Simulation summary

At the r2SCAN with HSE06 band edges level, the point defect Sr$_{\mathrm{Ag}}$ in AgCuGa$_2$Se$_4$ (I$\bar{4}$, no. 82) (at the allowed chemical potentials that minimize its formation energy) shows a formation energy for E$_F$ in the middle of the band gap of 1.69 eV.
At the r2SCAN with HSE06 band edges level, the point defect Va$_{\mathrm{V}}$ in brannerite-type CdV$_2$O$_6$ (C2/m, no. 12) (at the allowed chemical potentials that minimize its formation energy) shows a formation energy for E$_F$ in the middle of the band gap of 5.22 eV.
At the r2SCAN with HSE06 band edges level, the point defect As$_{\mathrm{P}}$ in BaP$_8$ (P$\bar{1}$, no. 2) (2i, frac. coords. 0.1 0.38 0.67, growth conditions minimizing the defect's E$_{form}$) shows a formation energy for E$_F$ in the middle of the band gap of 0.06 eV.
According to r2SCAN with HSE06 band edges, N vacancy in SrNH (Pnma) (in the growth that favours it most) (remark: further charges may be stable) has a formation energy for E$_F$ in the middle of the band gap of -0.31 eV.
At the r2SCAN with HSE06 band edges level, the point defect Sn$_{\mathrm{Sb}}$ in Zr$_2$Pt$_2$GaSb (I$\bar{4}$2d, no. 122) (at the allowed chemical potentials that minimize its formation energy) shows a formation energy for E$_F$ in the middle of the band gap of 0.03 eV.
At the r2SCAN with HSE06 band edges level, the point defect Sn$_{\mathrm{Bi}}$ in BiSc(BO$_3$)$_2$ (R$\bar{3}$, no. 148) (at the allowed chemical potentials that minimize its formation energy) shows a formation energy for E$_F$ in the middle of the band gap of 1.30 eV.
According to r2SCAN with HSE06 band edges, the point defect Vac$_{\mathrm{Zn}}$ in ZnGaAsS (R3m, no. 160) (at the allowed chemical potentials that minimize its formation energy) (remark: further charges may be stable) has a formation energy for E$_F$ in the middle of the band gap of 0.55 eV.
According to r2SCAN with HSE06 band edges, Mg on Ge's site in Mg2GeO4 (Imma) (in the growth that favours it most) has a formation energy for E$_F$ in the middle of the band gap of 2.20 eV.
At the r2SCAN with HSE06 band edges level, the point defect Zn$_{\mathrm{Ge}}$ in zinc-blende GeSi (at the allowed chemical potentials that minimize its formation energy) (remark: further charges may be stable) shows a formation energy for E$_F$ in the middle of the band gap of 1.51 eV.
At the r2SCAN with HSE06 band edges level, Ge on As's site in VRuAs (F-43m) (in the growth that favours it most) shows a formation energy for E$_F$ in the middle of the band gap of 0.77 eV.
At the r2SCAN with HSE06 band edges level, Eu on Hf's site in cotunnite HfO2 (Pnma) (in the growth that favours it most) shows a formation energy for E$_F$ in the middle of the band gap of 0.96 eV.
At the r2SCAN with HSE06 band edges level, the point defect As$_{\mathrm{P}}$ in Ag$_2$P$_3$ (C2/m, no. 12) (4i, frac. coords. 0.32 0 0.03, growth conditions minimizing the defect's E$_{form}$) shows a formation energy for E$_F$ in the middle of the band gap of 0.10 eV.
At the r2SCAN with HSE06 band edges level, the point defect Te$_{\mathrm{As}}$ in ZnAs$_2$ (P2$_1$/c, no. 14) (4e site at (0.39, 0.58, 0.72), most favorable growth conditions for the defect) shows a formation energy for E$_F$ in the middle of the band gap of 1.08 eV.
At the r2SCAN with HSE06 band edges level, the point defect N$_{\mathrm{O}}$ in Hg$_2$P$_2$O$_7$·2H$_2$O (P$\bar{1}$, no. 2) (2i site at (0.12, 0.17, 0.56), in equilibrium with the host's decomposition products) shows a formation energy for E$_F$ in the middle of the band gap of 3.59 eV.
At the r2SCAN with HSE06 band edges level, interstitial Cd in K2Cd(SeO3)2 (R-3m) (in the growth that favours it most) (remark: further charges may be stable) shows a formation energy for E$_F$ in the middle of the band gap of 3.90 eV.
According to r2SCAN with HSE06 band edges, the point defect N$_{\mathrm{O}}$ in Sr$_6$Sc$_2$Al$_4$O$_{15}$ (C2, no. 5) (growth environment most conducive to this defect, lattice site 4c (0.24, 0.3, 0.23)) has a formation energy for E$_F$ in the middle of the band gap of 1.64 eV.